When a nanosheet of NbCr<sub>2</sub>Se<sub>6</sub> is calculated with DFT-r2SCAN, the DOS near E<sub>F</sub> (about ±0.4 eV) is 0.310 states/eV per atom, the DOS spin polarization near E<sub>F</sub> is 36.84 % and the largest on-site spin moment is 2.606 μB.
We ran r2SCAN+U on orthorhombic MnFeF<sub>4</sub> (space group Pnc2, no. 30) and found that its 3d-projected electron count per Mn site in the occupied bands is 5.1, its band center ε_3d − E<sub>VBM</sub> of occupied Mn states is -2.60 eV, its 3d-projected electron count per Fe site in the occupied bands is 6.1, its band center ε_3d − E<sub>VBM</sub> of occupied Fe states is -3.38 eV, its 2p-projected electron count per F site in the occupied bands is 5.7 and its band center ε_2p − E<sub>VBM</sub> of occupied F states is -5.44 eV.
When tetragonal V<sub>2</sub>FeRu<sub>3</sub> (space group P4/mmm, no. 123) is calculated with r2SCAN + spin-orbit coupling, the orbital contribution to the V magnetic moment with spins oriented along the c axis is -0.003 μB and the V orbital moment for magnetization along the a axis is -0.008 μB.
When Zr3Cu6Ga5 (space group Immm) is calculated with DFT-r2SCAN, the energy width ΔE of the hyperbolic window is 0.00 eV and the avg. Im ε<sub>inter</sub> for λ from 800 to 2500 nm is 39.
When LaPd6As4 (space group P-6m2) is calculated with DFT-r2SCAN, the volume per atom is 17.3 Å³ per atom.
When tetragonal ordered FeS<sub>0.5</sub>Te<sub>0.125</sub>Se<sub>0.375</sub> (space group I4mm, no. 107) (uniaxially strained by +2.4% along [100]) is calculated with rev-vdW-DF2, the DOS near E<sub>F</sub> (about ±0.4 eV) is 0.784 states/eV per atom, the strain energy is 2.354 meV/atom and the σ (uniaxial, tension positive) is 2.001 GPa.
When a Sn-for-As substitution in triclinic PtSi<sub>3</sub>As<sub>2</sub> (space group P1, no. 1) (1a site at x = 0.44, y = 0.69, z = 0.31, growth conditions giving the lowest defect formation energy) is calculated with r2SCAN with HSE06 band edges, the defect formation enthalpy with the Fermi energy at midgap is 1.15 eV.
We ran r2SCAN-L on orthorhombic indium monoantimonide (InSb) (space group Cmcm, no. 63) (under biaxial strain of +3.6% in the (010) plane, other dimensions fixed) and found that its DOS near E<sub>F</sub> (about ±0.4 eV) is 0.449 states/eV per atom, its strain energy is 15.66 meV/atom and its avg. in-plane stress (+ = tension) is 2.407 GPa.
We ran DFT-HSE06 on Hf2ZrVN4 (space group Pmmm) and found that its net magnetic moment μ is 0.26 μ_B/atom.
When Ti3O2N2 (space group Cmmm) is calculated with r2SCAN, for the best-conducting or the mean polarisation (remark: above a zero of ε1 at 2.09 eV that is too damped to count), the energy of the lowest-lying plasmon mode for the most conducting or the mean polarization is 12.48 eV.
When the (0001) surface of CaNiAl9 (space group P63/mmc) (ending in 3 Al over 3 Al and, on the other side, ending in CaNiAl3 over 3 Al) is calculated with DFT-r2SCAN, the average surface energy is 1.15 J/m^2 and the average isotropic surface stress (positive = tensile) is 2.7 N/m.
When a F-for-Te substitution in monoclinic AgCdAlTe<sub>3</sub> (space group Cm, no. 8) (2a site at x = 0.5, y = 0, z = 0.26, growth conditions giving the lowest defect formation energy) is calculated with r2SCAN+rVV10 with HSE06 band edges, the energy of formation for net charge +1 with the electron chemical potential at the VBM is 1.60 eV, the energy of formation for net charge -1 with the electron chemical potential at the VBM is 3.16 eV, the energy of formation for net charge -2 with the electron chemical potential at the VBM is 4.65 eV and the energy of formation for net charge -3 with the electron chemical potential at the VBM is 6.51 eV.
When monoclinic K<sub>2</sub>Tl<sub>3</sub>NpO<sub>6</sub> (space group C2/m, no. 12) is calculated with DFT-HSE06, the calculated minimum direct energy gap is 2.19 eV, the calculated band gap with SOC is 1.96 eV and the calculated min. direct gap (incl. SOC) is 1.96 eV.
When triclinic ordered RbAl<sub>0.5</sub>Ga<sub>0.5</sub>Se<sub>1.5</sub>S<sub>0.5</sub> (space group P1, no. 1) is calculated with DFT-r2SCAN, the theoretical density is 3.557 g/cc, the ⟨d<sub>NN</sub>⟩ is 2.631 Å, the a-axis lattice constant is 6.008 Å, the length of lattice vector b is 7.085 Å, the unit-cell edge length c is 7.110 Å and the mean Al–neighbor distance (4 nearest neighbors) is 2.360 Å.
We ran r2SCAN+rVV10 on non-crystalline Te-Se-Ge (43 at.% Se and 5 at.% Ge, balance Te) (remark: a learned potential made the glass; its conductivities tend to be high) and found that its Cahill minimum lattice thermal conductivity at 300 K is 0.22 W/m-K, its high-temperature amorphous limit of thermal conductivity (Cahill–Pohl) is 0.22 W/m-K, its v<sub>L</sub> is 2.04 km s⁻¹ and its transverse acoustic velocity is 1.05 km s⁻¹.
When the (100) tetragonal Hf<sub>4</sub>Rh<sub>3</sub>Zn surface (space group I4/mmm, no. 139) (6.9 Å slab) is calculated with SevenNet-l3i5 (machine-learned potential) (remark: doubtful: the cells may differ in a second way, such as a distortion that only some of them made, so their differences needn't come from the stated change), the specific surface energy is 1.13 J/m^2.